DFT results

Compound; Symmetry; Case; Method; Result
tetragonal Ca₂RhN₂; I4/mmm, #139; -; HSE06 hybrid DFT; max abs(m) in Rh atomic spheres 0.56 μB
ZrPN3; C2/c; at 300 K; r2SCAN meta-GGA; "cubic anharmonic force as a percentage of the harmonic force at classical thermal displacements 12; % of heat-carrying phonon scattering from 4ph processes 5; percentage of lattice thermal conductivity from wave-like tunnelling 6"
Ba3Al(BO3)3; R-3; Nd on Ba's site; r2SCAN with HSE06 band edges; "zero-phonon line energy E_ZPL for capture of a hole by the defect with charge 0 5.12 eV; lattice reorganization energy λ (h⁺ capture, initial q = 0) 1.41 eV; average vibrational quantum for hole capture by a center of charge 0 77 meV; lower bound on the Huang–Rhys factor S for hole capture in charge state 0 18.2; classical hole capture barrier (q = 0) 2.45 eV; photoluminescence peak energy for radiative recombination of a valence-band hole with the defect in charge state 0 3.71 eV"
1L antimonene/TiN(100); -; -; r2SCAN+rVV10; "unrelaxed work of separation W_sep 0.609 J/m²; interfacial separation d_int 3.09 Å; contact work function 2.82 eV; change in E_vac after adding the 2D layer 0.920 eV"